Calculated properties

With r2SCAN+U, we obtain for Ba3YTi2O8 (P-1) an E_f of -3.34 eV atom⁻¹.
With AM05, we obtain for VTi2Si2C5 (P3m1, trigonal) ((11-20) biaxial strain, ε = +3%) a net magnetic moment μ of 0.05 μB per atom.
Calculations on C11H18O3S2 (C2, monoclinic) with r2SCAN+rVV10 shifted to the HSE06 gap yield a photon energy hν at the 1 per micron onset of direct absorption of 4.27 eV, a calculated absorption edge offset above Eg of 0.08 eV, a photon energy hν at the 10 per micron onset of direct absorption of 5.79 eV, a direct-transition absorption coefficient α(589 nm) of 0.00 per μm and a η_max of an ideal 0.5 μm thick solar cell (direct transitions only) of 0.0 %.
Calculations on ScCo2Ge2 (I4/mmm, tetragonal) with r2SCAN yield a real part of the dielectric constant at a wavelength of 633 nm of -0.16 and an imaginary part of the dielectric constant at a wavelength of 633 nm of 12.
With r2SCAN + spin-orbit coupling, we obtain for V2FeNi (P4/mmm, tetragonal) a mL(V) with spins along the c direction of -0.020 μ_B, a mL(Ni) with spins along the c direction of 0.022 μ_B, a V orbital moment for magnetization along the a axis of -0.018 μ_B and a Ni orbital moment for magnetization along the a axis of 0.023 μ_B.
With r2SCAN+rVV10, we obtain for Pm-3m YbHg(110)/Fddd Sc2S3(001) (remark: this method failed a lab check: work of separation) an ideal work of separation of 1.66 J m-2.
With r2SCAN, we obtain for the (120) surface of Hf6Ge11 (P1) a surface formation energy of 1.27 J m-2.
Calculations on Ho5Au2Bi (I4/mcm) with r2SCAN yield a ρλ figure of merit along the worst transport axis of 30.5 ×10⁻¹⁶ Ω m².
With r2SCAN+rVV10, we obtain for Sn(100)/CaF2(111) (remark: this method failed a lab check: a work of adhesion's change between two substrates) an ideal work of separation of 0.28 J m-2, a W_adh (upper limit 2 × metal surface energy) of 0.28 J m-2 and an equilibrium wetting angle θeq of 122 °.
With LDA, we obtain for fluorite-type iron disilicide ((111) in-plane biaxial strain of +1.5%, no out-of-plane cell relaxation) a near-Fermi-level density of states (DOS, window half-width ≈ 0.2 eV) of 0.884 states/eV per atom and an avg. Fermi velocity vF of 4.000 10⁵ m/s.
Calculations on Ga3In2Bi3Sb2 (C2, monoclinic) with PET-OMat-S (machine-learned potential) yield a V/N of 34.7 Å³ per atom.
Calculations on Y8Sc (I4/mmm, tetragonal) with r2SCAN yield a B0 of 39 GPa.
With r2SCAN, we obtain for NbRu6Ga5 (Cmmm) a ρλ figure of merit along the worst transport axis of 14.7 ×10⁻¹⁶ Ω m².
With r2SCAN, we obtain for NbSi2C3 (P6_3mc, hexagonal) (remark: doubtful) a ρab (phonon-limited, 300 K) of 189.9 μΩ-cm, a c-axis ρe-ph at 300 K of 282.6 μΩ-cm, a λe-ph of 1.679 and an electronic MFP λe (T = 300 K) of 0.936 nm.
With r2SCAN, we obtain for zinc sulphide (P3m1, trigonal) a thermal expansion coefficient along the a axis at 300 K of 6.0 ×10⁻⁶ K⁻¹, a thermal expansion coefficient along the b axis at 300 K of 6.0 ×10⁻⁶ K⁻¹ and a linear thermal expansion coefficient along the c axis at 300 K of 7.0 ×10⁻⁶ K⁻¹. Experiment gives ZnS (hexagonal, P63mc) a linear thermal expansion coefficient of 6.5 10⁻⁶/K (in the basal plane) and a linear thermal expansion coefficient of 4.6 10⁻⁶/K (along c).
Calculations on ordered Cd0.6Hg0.4S0.2Se0.8 (R3m, rhombohedral) with MACE-MPA-0 (machine-learned potential) yield an E_f of -0.46 eV atom⁻¹.
With r2SCAN, we obtain for CsPaGeO5 (C2/c, monoclinic) a density of states effective mass for electrons of 32 m_0, a conduction band effective density of states Nc at 300 K of 4.5e+21 cm^-3, an energy of the next conduction band above the lowest one of 0.00 eV, a mh of 2.3 m_0, a valence-band density-of-states effective mass of 4.3 m_0 and a valence-band effective DOS at 300 K of 2.2e+20 cm^-3.
With r2SCAN+rVV10, we obtain for LiTl2USe4 (P2/m) an electron effective mass along the b axis of 2.6 m_0, an electron effective mass at 6° from the c axis of 4.6 m_0 and a CB effective mass me* at 6° from the a* direction of 20 m_0.
With r2SCAN, we obtain for Ag2CdSiS4 (Pmn2_1, orthorhombic) a root mean square displacement (RMSD) of cadmium atoms along a single axis at 0 K of 4.8 pm and a root mean square displacement (RMSD) of cadmium atoms along a single axis at 300 K of 14.2 pm.
With PBEsol, we obtain for ordered Rb1.25Na0.75S (Pm, monoclinic) a min. optical phonon freq. at Γ (imag. as negative) of 48.69 cm-1, a one-third of the trace of the high-frequency dielectric tensor of 3.729 and a mean long-wavelength refractive index of 1.931.
With r2SCAN, we obtain for MgPd2PtO6 (Cmmm, orthorhombic) (for T = 600 K) a median mean free path Λ of thermal energy carriers of 42 nm, a median vg of heat-carrying phonons of 3.2 km/s and a median heat-carrier lifetime of 12 ps.
With r2SCAN, we obtain for Cd2P3Cl (C2/c, monoclinic) a 11 component of the elastic stiffness tensor in Voigt notation of 88.7 GPa, a 12 component of the elastic stiffness tensor in Voigt notation of 46.5 GPa, a 13 component of the elastic stiffness tensor in Voigt notation of 25.1 GPa, a 22 component of the elastic stiffness tensor in Voigt notation of 75.7 GPa, a 23 component of the elastic stiffness tensor in Voigt notation of 29.3 GPa and a 33 component of the elastic stiffness tensor in Voigt notation of 84.8 GPa.
Calculations on Ta2Pd4Cu3 (C2/m, monoclinic) with PET-OMat-S (machine-learned potential) yield a B0 of 184 GPa.
Calculations on SrLa2Te2F4 (I4/mmm) with PBEsol yield a V/N of 20.5 Å³ per atom.
Calculations on W2AuPd3 (Pmm2) (+2.4% uniaxial strain along [001]) with HSE06 yield a min. optical phonon freq. at Γ (imag. as negative) of 73.77 cm-1.
With r2SCAN, we obtain for the (100) surface of Sr2CuGaO3S (P4/nmm) (7.7 Å film) a surface formation energy of 0.96 J m-2.
With HSE06, we obtain for HgMnTe2 (P3m1, trigonal) (lattice parameters set to HgZnTe2 values) a maximum local spin moment of 4.471 μ_B.
Calculations on Rb3Nb2AsSe11 (Cc) with optB88-vdW yield a lattice constant a of 15.158 angstrom, a unit cell dimension b of 13.309 angstrom, a unit-cell edge length c of 10.055 angstrom and a β angle of 99.62 °.
Calculations on C7H8ClNO (P2_1/c, monoclinic) with r2SCAN+rVV10 yield a me* at 4° from the ab-plane normal of 2.3 m_0, an electron effective mass along the b axis of 5.5 m_0 and an electron effective mass in a direction tilted 4 degrees from the a axis of 8.6 m_0.
With DSH, we obtain for SnTiBr6 (C2/m, monoclinic) (lattice parameters set to SnZrBr6 values) a calculated Eg (direct) of 2.294 eV.
Calculations on CdReO4Cl (C2/m) with r2SCAN yield an EFG tensor eigenvalue Vzz for Cl of -10.2 ×10²¹ V/m², an EFG asymmetry parameter η at the Cl site of 0.31, a magnitude of e²qQ/h at the Cl site of 20.2 MHz and a highest nuclear quadrupole resonance frequency of chlorine of 10.2 MHz.
Calculations on nitrogen (C2/m, monoclinic) (pressure: 1 GPa) with HSE06+BSE yield an Eb^exc of the direct-exciton ground state of 5.756 eV, a lowest optically allowed excitonic transition energy of 7.562 eV and a real part of the complex refractive index at 589 nm with excitonic effects of 1.451. Experimentally, N2 (solid) at ambient pressure has a refractive index of 1.22 (4 K).